Simulation summary

[r2SCAN meta-GGA] C18H12N6 in P-1: r2SCAN-calculated gap in the absence of spin-orbit effects = 2.93 eV
[DFT (PBEsol)] TiSiC2 in #186, applied [0001]–[11-20] shear of +1.2%: average nearest-neighbor distance = 1.913 Å, shortest bond length from Ti to its first coordination sphere = 1.965 Å, maximum first-shell Ti–neighbour separation r_max = 2.103 Å
[DFT (PBEsol)] BaCuAuF6 in #5: lowest zone-center optical phonon frequency (negative if imaginary) = 55.96 cm⁻¹
[r2SCAN meta-GGA] Ba2EuReO6 in #225: volume dependence of the magnetic moment, ∂ln m/∂ln V = 0.03
[r2SCAN+U and HSE06] BaV3O8 in #2: high-frequency relative permittivity = 4.47, ionic dielectric constant ε_ion = 19.8, refraction index = 2.12, linear birefringence = 0.175, below-gap reflectance = 0.128, electronic dipole polarizability = 20.5 Å³ per formula unit
[r2SCAN meta-GGA] Sr8Ni in #225: μ_0M_s = 0.026 T, spin polarization of the density of states at the Fermi level = -13 %
[HSE06+D3] diamond cubic elemental silicon in #227: unit-cell edge length a = 5.390 Å; vs measured: a = 5.43 Å (diamond, 300 K)
[r2SCAN+rVV10] (010) SrLaGaS4 surface in #11, S-terminated, with SrLaGaS2 beneath: computed energy gap at the surface = 1.91 eV
[r2SCAN meta-GGA] (01-12) MgAl2Si2 surface in #164: surface energy σ = 0.78 J/m^2
[r2SCAN meta-GGA] neodymium metaphosphate (NdP3O9) in #20 (remark: 4f levels left out): computed energy band gap = 6.31 eV
[r2SCAN+rVV10] K2CeScTe4 in P2/m: mean Bader atomic volume of potassium = 22.4 Å3, mean Bader atomic volume of cerium = 22.5 Å3, mean Bader atomic volume of scandium = 12.5 Å3, mean Bader atomic volume of tellurium = 49.9 Å3
[r2SCAN meta-GGA] BaCu2 in P6/mmm: E_f = 0.01 eV per atom
[N12] (010) Fe5Si surface in #65, film 11.8 angstroms in thickness: electronic density of states near the Fermi level (within about 0.2 eV) = 0.969 states/eV per atom, electron spin polarization in an energy window around EF = 5.08 %, maximum atom-resolved spin moment = 2.287 Bohr magnetons
[r2SCAN + SOC] zinc nickel cyanide (ZnNi(CN)4) in #132, n-type carriers: Seebeck coefficient at 300 K and a carrier concentration of 1e+18 cm⁻³ = -662 μV/K, Seebeck coefficient at 300 K and a carrier concentration of 1e+19 cm⁻³ = -464 μV/K, Seebeck coefficient at 300 K and a carrier concentration of 1e+20 cm⁻³ = -270 μV/K, Seebeck coefficient at 300 K and a carrier concentration of 1e+21 cm⁻³ = -101 μV/K
[r2SCAN with HSE06's shift] glassy arsenic-tellurium (13 at.% As and 87 at.% Te): refractive index (1550 nm) = 4.903
[r2SCAN+rVV10 with HSE06 band edges] Cu (111) on a Li3PO4 (110) (lithiophosphate structure) substrate: electron injection barrier = 4.59 eV